DFT results

Q: What does DFT-r2SCAN give for thallium sulfide (Tl7S5) (C2/m)?
A: The density ρ is 7.46 g/cm^3, the E_hull (compound itself excluded from the hull) is 59 meV per atom, the E_coh per atom is 2.76 eV/atom and the density of states at the Fermi level is 0.41 per eV per atom.